β-gallium selenide in P63/mmc, hexagonal, two-dimensional crystal, 2 monolayers; SevenNet-l3i5+D3(BJ) (machine-learned potential); cleaving energy 0.31 J m-2
In2SeS in P3m1, trigonal, two-dimensional crystal, 1L nanosheet; PET-MAD-S 1.6+D3(BJ) (machine-learned potential); cleaving energy 0.30 J m-2
ZnCdCl4 in C2/m, monoclinic, two-dimensional crystal, 2 monolayers; PBE+D3(BJ); cleaving energy 0.21 J m-2
MoWSe4 in C2/m, monoclinic, two-dimensional crystal, 2 monolayers; CHGNet 0.3.0+D3(BJ) (machine-learned potential); cleaving energy 0.54 J m-2
γ-zinc chloride, two-dimensional crystal, 2 monolayers; vdW-DF-cx; cleaving energy 0.26 J m-2
SnGeSb4Te8 in Cm, monoclinic, two-dimensional crystal, 2 monolayers; PBE+D3(BJ); cleaving energy 0.51 J m-2
gallium(II) sulfide in R-3m, rhombohedral, two-dimensional crystal, 4 monolayers; SevenNet-l3i5+D3(BJ) (machine-learned potential); cleaving energy 0.31 J m-2
gold(I) iodide in P42/ncm, tetragonal, two-dimensional crystal, 2 monolayers; PBE+D3(BJ); cleaving energy 0.33 J m-2
Ga2TeSe in P-3m1, sheet, 1 layer; PET-OMAD-S+D3(BJ) (machine-learned potential); cleaving energy 0.49 J m-2
1T-hafnium disulfide, two-dimensional crystal, 3 monolayers; DFT (LDA); cleaving energy 0.21 J m-2
zirconium ditelluride in P-3m1, trigonal, two-dimensional crystal, 5 monolayers; PBE+D3(BJ); cleaving energy 0.62 J m-2
rhombohedral graphite (C) in R-3m, sheet, 4 layers; rev-vdW-DF2; cleaving energy 0.39 J m-2
Mo4Se5S3 in Cm, sheet, 2 layers; r2SCAN+D3(BJ); cleaving energy 0.44 J m-2
PtHf4S8Se2 in Cm, monoclinic, two-dimensional crystal, 2 monolayers; PET-MAD-S 1.6+D3(BJ) (machine-learned potential); cleaving energy 0.37 J m-2
InTe in P63/mmc, sheet, 1 layer; PBE+D3(BJ); cleaving energy 0.30 J m-2
monoclinic indium monoselenide in C2/m, monoclinic, two-dimensional crystal, 2 monolayers; PBE+D3(BJ); cleaving energy 0.52 J m-2
alpha-vanadium pentoxide, two-dimensional crystal, 1L nanosheet; PBE+D3(BJ); cleaving energy 0.41 J m-2
TiHfSe4 in C2/m, monoclinic, two-dimensional crystal, 3 monolayers; PBE+D3(BJ); cleaving energy 0.50 J m-2
alpha-germanium selenide, two-dimensional crystal, 1L nanosheet; DFT (LDA); cleaving energy 0.43 J m-2
HfPtS2Se2 in Pm, sheet, 2 layers; PBE+D3(BJ); cleaving energy 0.51 J m-2
MoSSe in P3m1, trigonal, two-dimensional crystal, 3 monolayers; PET-OMat-S+D3(BJ) (machine-learned potential); cleaving energy 0.58 J m-2
GaTlSeTe in R3m, rhombohedral, two-dimensional crystal, 1L nanosheet; PBE+D3 (remark: doubtful: it includes the strain energy of another functional's geometry); cleaving energy 0.30 J m-2
ReMoS2Se2 in Cm, monoclinic, two-dimensional crystal, 2 monolayers; PBE+D3(BJ); cleaving energy 0.61 J m-2
antimony telluride in R-3m, rhombohedral, two-dimensional crystal, 3 monolayers; DFT (LDA); cleaving energy 0.41 J m-2